Calculated properties

Calculations on GaLiCs₂P₂ in Ibam with r2SCAN+rVV10 yield a valence-band density-of-states effective mass of 2.5 m_e, an effective density of states in the valence band at 300 K of 9.8e+19 per cm³ and an energy separation ΔE to the next valence band of 0.10 eV.

Calculations on Sr2Zn3Al in Fmmm with r2SCAN yield an unscreened plasma energy of the conduction electrons of 4.64 eV, a minimum Drude plasma frequency over polarization directions of 3.33 eV, a lowest plasmon frequency of 2.85 eV, a width of the transparent region above the plasmon frequency of 0.00 eV, a negative of the ratio of the real to the imaginary part of the permittivity at 633 nm of 2.3 and a solar energy absorption of an opaque layer of 29 %.

Calculations on Ta₃O₇F in Cmmm with r2SCAN yield an electron DOS effective mass of 1.2 m_e, an effective density of states in the conduction band at 300 K of 3.4e+19 per cm³, an energy of the next conduction band above the lowest one of 0.21 eV, an effective mass (holes) of 2.3 m_e, a valence-band density-of-states effective mass of 4.0 m_e and an effective density of states in the valence band at 300 K of 2e+20 per cm³.

With r2SCAN, we obtain for ReNa₅O₆ in C2/m (at 300 K) a κL along a of 3.3 W m-1 K-1, a lattice thermal conductivity along the b axis of 2.6 W m-1 K-1 and a c-axis phonon thermal conductivity kph of 2.9 W m-1 K-1.

With PBEsol+DMFT, we obtain for Cu4S3O in I-42m a largest long-lived d-shell local moment in the paramagnetic state of 0.032 μ_B, a largest instantaneous d-electron local moment of 0.535 μ_B and a quasiparticle mass enhancement of 1.039.

With r2SCAN, we obtain for the (001) surface of Ca7In3O2 in Cmmm (ending in Ca2In3 over Ca5O2) a work function φ of 3.4 eV.

With r2SCAN, we obtain for La3Ga11 in Immm a density of electronic states at εF of 0.27 per eV per atom.

With r2SCAN, we obtain for Y6ZnSe2S3 in C2/m a n(Y 4d) per atom summed over filled states of 2.2, a n(Zn 3d) per atom summed over filled states of 9.9, a mean energy of the filled zinc 3d states measured from the Fermi level of -7.28 eV, a n(Se 4p) per atom summed over filled states of 4.6, a mean energy of the filled selenium 4p states measured from the Fermi level of -4.85 eV and a n(S 3p) per atom summed over filled states of 4.7.